Calculations on tetragonal InGaAlBP4 (I-4, tetragonal) with SCAN yield a unit cell volume of 301.9 Å³ and a number of formula units Z of 2.
Calculations on triclinic Li3Ni4SbO8 (P-1, triclinic) with r²SCAN+U yield a conventional cell volume (16 atoms) of 147.4 Å³.
With GGA-PBE, we obtain for α-bismuth iron oxide (remark: not the ground state) a conventional cell volume (hexagonal axes, 30 atoms) of 373.2 Å³ and a volume per atom of 12.44 Å³.
With r²SCAN+D3, we obtain for L12 Fe3Pt a unit cell volume of 51.88 Å³ and a number of formula units Z of 1.
Calculations on KBiSSe (Cm) with GGA-PBEsol yield a cell volume V (32 atoms) of 899.0 Å³ and a volume per atom of 28.09 Å³.
Calculations on tetragonal TiAg2Al (P4/mmm, tetragonal) with PET-OMat-S (machine-learned potential) yield a unit cell volume of 67.76 Å³, a number of formula units Z of 1 and a volume per atom of 16.94 Å³.
With OFR2, we obtain for MgSc2Sn (P4/mmm) a unit cell volume of 87.01 Å³, a number of atoms in the cell of 4 and a volume per atom of 21.75 Å³.
Calculations on orthorhombic ThMn2GaC (Cmcm, orthorhombic) with r²SCAN yield a cell volume V of 328.6 Å³ and a number of formula units Z of 4.